| formula | space group | functional | remark | result |
|---|---|---|---|---|
| D022 VPt$_3$ | - | DFT (PBEsol) | - | total spin moment 0.50 μB/formula unit |
| Br2 Np1 Te2 | C2/m | r2SCAN+rVV10 | - | total magnetic moment 0.00 μB per formula unit |
| NiAl2 | P-62m | r2SCAN meta-GGA | - | magnetic moment 0.00 μB/formula unit |
| Ni1 P2 Ti2 | Pmc2$_1$ | DFT (PBEsol) | - | total magnetic moment 0.00 μB per formula unit |
| Ga1 Si3 Sr2 | P3m1 | r2SCAN meta-GGA | - | magnetic moment 0.00 μB per formula unit |
| Ge1 O5 Si1 Zn1 | R3m | r2SCAN meta-GGA | - | net magnetic moment 0.00 μB per formula unit |
| N1 O5 Zr4 | P-42m | r2SCAN meta-GGA | - | net moment per formula unit 0.00 μB |
| Br1 Cl1 Cs2 F4 Te1 | C2/c | r2SCAN meta-GGA | - | net moment 0.00 μB/formula unit |
| Ni1 Ti1 Y1 | P4/nmm | r2SCAN meta-GGA | - | magnetic moment per formula unit 0.00 μB |
| Ac1 F48 In8 Sc7 | R-3 | r2SCAN0 | - | total spin moment 0.00 μB per formula unit |
| RhPd5Au3 | Imm2 | DFT (PBEsol) | another spin order may be lower | magnetic moment per formula unit 1.12 μB |
| Br6 K2 Mo1 | R-3 | DFT-LDA | another spin order may be lower | net magnetic moment 2.00 μB/formula unit |
| Co2 Pt1 Rh1 | I-4m2 | r2SCAN meta-GGA | another spin order may be lower | total magnetic moment 5.30 μB/formula unit |
| Hf2ZrCo | Cmcm | r2SCAN meta-GGA | - | total spin moment 0.00 μB per formula unit |
| LaRhAl4Si2 | P4/mmm | DFT (PBE) | - | total spin moment 0.00 μB per formula unit |
| MnB$_2$ (manganese diboride) | P6/mmm | optB88-vdW | not the ground state | total magnetic moment per formula unit 1.8 μB |
| Cs1 Fe1 O4 Si1 | Pna2$_1$ | r2SCAN meta-GGA | - | total spin moment per formula unit 0.00 μB |
| Co4 Ge7 U3 | I4/mmm | r2SCAN meta-GGA | - | net moment 1.50 μB/formula unit |
| Gd1 Pd3 | Pm-3m | PBE0 | - | magnetic moment 7.1 μB/formula unit |
| Al5 Hf3 N3 O9 | I2$_1$3 | HSE06 hybrid DFT | - | magnetic moment per formula unit 0.00 μB |
| C14 HfMn2 | P63/mmc | BLYP | in its own antiferromagnetic order | net magnetic moment 0.00 μB/formula unit |
| Co1 Fe1 Ni1 Pt1 | P2/m | DFT (PBEsol) | another spin order may be lower | net magnetic moment 5.54 μB per formula unit |
| Al2 Co2 Ni1 Ru1 | P3m1 | r2SCAN+SOC | another spin order may be lower | magnetic moment 2.50 μB/formula unit |
| Co3 Fe5 | Im-3m | DFT (PBEsol) | - | magnetic moment 18.27 μB per formula unit |